Simulation summary

formula & symmetry & theory & remark & result \\
\hline
La2NTeF & Cmme & r²SCANh & - & unit cell volume (Z = 4) 466.0 Å³ \\
MgGe2Sn2O5 & Cm & PBEsol & - & volume of the unit cell 322.7 Å³; number of formula units Z 2 \\
chalcopyrite-ordered Ga$_{2}$SbAs & - & r2SCAN & - & unit cell volume 410.1 Å³; number of atoms in the cell 16 \\
PdNi$_{2}$In & P4/mmm & HSE03 & doubtful: it relaxed to a cell whose proportions differ from the given one's by over 8% & volume of the unit cell 58.96 Å³; number of formula units Z 1 \\
BaPtBi$_{3}$ & Pmn2$_{1}$ & PBEsol & - & volume of the conventional unit cell 303.2 Å³; number of atoms in the cell 10; volume per atom 30.32 Å³ \\
delafossite copper aluminum oxide & R$\bar{3}$m & PBEsol & - & volume of the conventional unit cell (hexagonal axes) 119.0 Å³; number of formula units Z 3 \\
Tl$_{2}$Cu$_{2}$HfTe$_{4}$ & C222 & r²SCAN+rVV10 & - & cell volume (18 atoms) 522.4 Å³; volume per atom 29.02 Å³ \\
Cu$_{2}$BeGeSe$_{4}$ & I$\bar{4}$2m & r²SCAN+rVV10 & - & unit cell volume (16 atoms) 320.6 Å³ \\